DFT results

crystal	symmetry	theory	result
KTl₂Np₃O₁₂ (potassium thallium neptunium oxide)	No. 166	r2SCAN shifted to the HSE06 gap + SOC	calculated onset above band gap 0.28 eV; onset of direct absorption at 10 per μm 2.98 eV; direct absorption at 589 nm 0.42 per μm; efficiency of an ideal solar cell 0.5 μm thick by direct absorption 16.6 %
Rb4RuH6	R-3c	r2SCAN shifted to the HSE06 gap	calculated onset above band gap 0.68 eV; onset of direct absorption at 10 per μm 4.25 eV; direct absorption at 589 nm 0.35 per μm; efficiency of an ideal solar cell 0.5 μm thick by direct absorption 12.4 %
ordered LiTlSe₀.₅S₁.₅	No. 5	r2SCAN shifted to the HSE06 gap	calculated onset above band gap 0.07 eV; onset of direct absorption at 10 per μm 2.64 eV; direct absorption at 589 nm 2.6 per μm; efficiency of an ideal solar cell 0.5 μm thick by direct absorption 21.7 %
ZnGaON	No. 29	r2SCAN shifted to the HSE06 gap	calculated onset above band gap 0.02 eV; onset of direct absorption at 10 per μm 3.63 eV; direct absorption at 589 nm 0.00 per μm; efficiency of an ideal solar cell 0.5 μm thick by direct absorption 8.6 %
KFe₂S₂ (potassium iron sulfide)	No. 139	r2SCAN shifted to the HSE06 gap	calculated onset above band gap 0.07 eV; onset of direct absorption at 10 per μm 1.84 eV; efficiency of an ideal solar cell 0.5 μm thick by direct absorption 29.2 %
Ce₃CI₅	No. 2	r2SCAN+U shifted to the HSE06 gap	calculated onset above band gap 0.12 eV; direct absorption at 589 nm 13 per μm; efficiency of an ideal solar cell 0.5 μm thick by direct absorption 18.5 %
Co₂Mn₃Sn(PO₄)₆	No. 1	r2SCAN+U shifted to the HSE06 gap	calculated onset above band gap 0.85 eV; onset of direct absorption at 10 per μm 3.16 eV; direct absorption at 589 nm 0.00 per μm; efficiency of an ideal solar cell 0.5 μm thick by direct absorption 4.5 %
Ag₂BeSnS₄ (silver beryllium tin sulfide)	No. 121	r2SCAN shifted to the HSE06 gap	calculated onset above band gap 0.03 eV; onset of direct absorption at 10 per μm 3.19 eV; direct absorption at 589 nm 4.1 per μm; efficiency of an ideal solar cell 0.5 μm thick by direct absorption 30.7 %
Na3LaU2Se6	C2/m	r2SCAN+rVV10 shifted to the HSE06 gap	calculated onset above band gap 0.06 eV; onset of direct absorption at 10 per μm 0.98 eV; direct absorption at 589 nm 9.5 per μm; efficiency of an ideal solar cell 0.5 μm thick by direct absorption 26.7 %
Li₃Fe₃O₈ (lithium iron oxide)	No. 12	r2SCAN+U shifted to the HSE06 gap	calculated onset above band gap 0.59 eV; onset of direct absorption at 10 per μm 2.39 eV; direct absorption at 589 nm 1.2 per μm; efficiency of an ideal solar cell 0.5 μm thick by direct absorption 13.8 %
Y₂HfSe₅ (yttrium hafnium selenide)	No. 62	r2SCAN shifted to the HSE06 gap	calculated onset above band gap 0.42 eV; onset of direct absorption at 10 per μm 2.76 eV; direct absorption at 589 nm 1.3 per μm; efficiency of an ideal solar cell 0.5 μm thick by direct absorption 18.7 %
NaNiPdO₄ (sodium nickel palladium oxide)	No. 74	r2SCAN+U shifted to the HSE06 gap	calculated onset above band gap 0.39 eV; onset of direct absorption at 10 per μm 2.81 eV; direct absorption at 589 nm 0.13 per μm; efficiency of an ideal solar cell 0.5 μm thick by direct absorption 14.5 %
NaCuSc₂Se₄ (sodium copper scandium selenide)	No. 63	r2SCAN shifted to the HSE06 gap	calculated onset above band gap 0.52 eV; onset of direct absorption at 10 per μm 2.66 eV; direct absorption at 589 nm 2.7 per μm; efficiency of an ideal solar cell 0.5 μm thick by direct absorption 20.1 %
ScAm2TaO7	Imma	r2SCAN shifted to the HSE06 gap	calculated onset above band gap 0.26 eV; onset of direct absorption at 10 per μm 3.06 eV; direct absorption at 589 nm 0.00 per μm; efficiency of an ideal solar cell 0.5 μm thick by direct absorption 7.5 %
Bi₂InS₄I	No. 12	r2SCAN+rVV10 shifted to the HSE06 gap	calculated onset above band gap 0.34 eV; onset of direct absorption at 10 per μm 2.90 eV; direct absorption at 589 nm 0.00 per μm; efficiency of an ideal solar cell 0.5 μm thick by direct absorption 13.6 %
KInGa₂I₄ (potassium indium gallium iodide)	No. 10	r2SCAN+rVV10 shifted to the HSE06 gap	calculated onset above band gap 0.19 eV; onset of direct absorption at 10 per μm 2.87 eV; direct absorption at 589 nm 1.1 per μm; efficiency of an ideal solar cell 0.5 μm thick by direct absorption 20.0 %
chalcopyrite CdSnP₂	-	r2SCAN+rVV10 shifted to the HSE06 gap	calculated onset above band gap 0.12 eV; onset of direct absorption at 10 per μm 2.33 eV; direct absorption at 589 nm 6.5 per μm; efficiency of an ideal solar cell 0.5 μm thick by direct absorption 29.4 %
Bi3O2(AsO4)2	P-1	r2SCAN shifted to the HSE06 gap	calculated onset above band gap 0.00 eV; onset of direct absorption at 10 per μm 2.59 eV; direct absorption at 589 nm 0.00 per μm; efficiency of an ideal solar cell 0.5 μm thick by direct absorption 18.2 %
Ca₂PdSnO₆ (calcium palladium tin oxide)	No. 14	r2SCAN shifted to the HSE06 gap	calculated onset above band gap 0.30 eV; onset of direct absorption at 10 per μm 3.11 eV; direct absorption at 589 nm 0.00 per μm; efficiency of an ideal solar cell 0.5 μm thick by direct absorption 7.7 %
orthorhombic LuMnO₃	-	r2SCAN+U shifted to the HSE06 gap	calculated onset above band gap 0.77 eV; onset of direct absorption at 10 per μm 2.95 eV; direct absorption at 589 nm 0.028 per μm; efficiency of an ideal solar cell 0.5 μm thick by direct absorption 6.5 %
Fe₂CrO₅ (iron chromium oxide)	No. 63	r2SCAN+U shifted to the HSE06 gap	calculated onset above band gap 0.05 eV; onset of direct absorption at 10 per μm 2.26 eV; direct absorption at 589 nm 0.00 per μm; efficiency of an ideal solar cell 0.5 μm thick by direct absorption 18.3 %
RaCd₂Sb₂ (radium cadmium antimonide)	No. 164	r2SCAN+rVV10 shifted to the HSE06 gap	calculated onset above band gap 0.23 eV; onset of direct absorption at 10 per μm 1.62 eV; direct absorption at 589 nm 16 per μm; efficiency of an ideal solar cell 0.5 μm thick by direct absorption 12.4 %
RbCoRhSe₃ (rubidium cobalt rhodium selenide)	No. 11	r2SCAN shifted to the HSE06 gap	calculated onset above band gap 0.18 eV; onset of direct absorption at 10 per μm 2.02 eV; efficiency of an ideal solar cell 0.5 μm thick by direct absorption 20.9 %
ordered Mg₀.₅Zn₀.₅Te	No. 8	r2SCAN+rVV10 shifted to the HSE06 gap	calculated onset above band gap 0.06 eV; onset of direct absorption at 10 per μm 3.50 eV; direct absorption at 589 nm 0.00 per μm; efficiency of an ideal solar cell 0.5 μm thick by direct absorption 10.5 %